Simulation summary

lead zirconium titanium oxide (Pb₂ZrTiO₆) (space group Cc) by DFT-r2SCAN => electron effective mass at 14° from the c axis 2.2 m_0, b-axis electron effective mass 4.8 m_0, effective mass of conduction electrons along a direction inclined 14° to the reciprocal lattice vector a* 4.8 m_0
NaLi₂YBi₂ intermetallic (space group P3̄m1) by DFT-r2SCAN => density-of-states mass of conduction electrons 1.7 m_0, effective density of states in the conduction band at 300 K 5.4e+19 cm⁻³, energy separation between the two lowest conduction bands 1.39 eV, hole effective mass m_p* 0.18 m_0, hole density-of-states effective mass 0.33 m_0, N_v at 300 K 4.7e+18 cm⁻³
Hf₄Ga₃ intermetallic (space group P6/mmm) by DFT-r2SCAN => interband part of Im ε(ω) at a photon energy of 0.5 eV 24, interband part of Im ε(ω) at a photon energy of 0.75 eV 33, interband part of Im ε(ω) at a photon energy of 1 eV 40, interband part of Im ε(ω) at a photon energy of 1.25 eV 41, interband part of Im ε(ω) at a photon energy of 1.5 eV 32, interband part of Im ε(ω) at a photon energy of 2 eV 23
C₁₅H₁₀N₂S (space group P1̄) by r²SCAN+rVV10 => principal EFG component V_zz at the S site 19.0 ×10²¹ V/m², η_Q(S) 0.93, unsigned quadrupole coupling constant (QCC) of S 31.8 MHz, highest S NQR frequency 18.1 MHz
sodium calcium tantalum oxide (Na₂Ca₃Ta₂O₉) (space group R32) by r²SCAN shifted to the HSE06 gap => static index of refraction (electronic only) 1.84, high-frequency dielectric constant ε_∞ 3.38, real part of the complex refractive index at 589 nm 1.87, optical birefringence (λ → ∞) 0.050, refractive-index anisotropy at 589 nm 0.055, Abbe number V_d 39
Li2Cu (space group I4/mmm), on the lattice of Ag2Cu by DFT-PBEsol => wavenumber of the lowest-lying optical phonon at the Brillouin zone centre (negative if imaginary) 247.7 cm⁻¹
vanadium tantalum carbide (VTaC) (space group R3m) by SevenNet-l3i5 (machine-learned potential) => wavenumber of the lowest-lying optical phonon at the Brillouin zone centre (negative if imaginary) 180.8 cm⁻¹
rubidium uranium telluride (Rb₂UTe₃) (space group C2/m) by r²SCAN+rVV10 => minimum U–Te interatomic distance 3.10 angstrom, minimum Rb–Te interatomic distance 3.46 angstrom
ZnIn₄P₄S (space group R3m) by r²SCAN and r²SCAN+rVV10 (remark: signs depend on the cell's orientation) => electronic EO coefficient r33^el -3.95 pm/V, electronic EO coefficient r22^el 2.30 pm/V, electronic EO coefficient r51^el 1.36 pm/V, electronic EO coefficient r13^el 1.32 pm/V
Ge7SSe2Te4 (space group Cm), neutral Ge-on-Te antisite (site 4 of 4), 42-atom cell by DFT-HSE06 => theoretical largest eigenvalue gap in the neighborhood of the Fermi level 0.272 eV
crystalline Zr3MoC4 on amorphous Al2O3 with 4.5 O/nm² between them by r²SCAN with HSE06 band edges (remark: a learned potential made the glass; doubtful) => Schottky barrier Φ_p 4.372 eV
Lu(OH)₂Cl (space group P2₁/m) by r²SCAN+rVV10 => average vibrational frequency of the lutetium atoms 127 cm⁻¹, average vibrational frequency of the oxygen atoms 445 cm⁻¹, average vibrational frequency of the hydrogen atoms 1653 cm⁻¹, average vibrational frequency of the chlorine atoms 172 cm⁻¹
In12Ga4Ir2O15 (space group Pnn2), Ga vacancy, site 4c at 0.22 0.75 0.49, in the growth that favours it most by r²SCAN with HSE06 band edges (remark: further charges may be stable; By its imaginary polar vibration the perfect crystal would distort at 0 K, and these numbers are for the undistorted form) => formation energy E_f of the defect with charge -1 for a Fermi level at the top of the valence band 5.95 eV, formation energy E_f of the defect with charge -2 for a Fermi level at the top of the valence band 6.36 eV, formation energy E_f of the defect with charge -3 for a Fermi level at the top of the valence band 6.96 eV
HfNi₂Cu intermetallic (space group Pmmn) by DFT-r2SCAN => V/N 13 Å³/atom
magnesium cobalt iron oxide (Mg₃₀CoFeO₃₂) (space group P4/mmm) by r²SCAN+U => density-of-states mass of conduction electrons 14 m_0, effective density of states in the conduction band at 300 K 1.3e+21 cm⁻³, energy offset of the next same-spin conduction band 1.19 eV, energy separation to the opposite-spin conduction band minimum 0.94 eV, hole density-of-states effective mass 13 m_0, N_v at 300 K 1.2e+21 cm⁻³
yttrium manganese gallium oxide (YMnGaO₅) (space group Pbam) by DFT-HSE06 => theoretical VBM–CBM gap 3.4 eV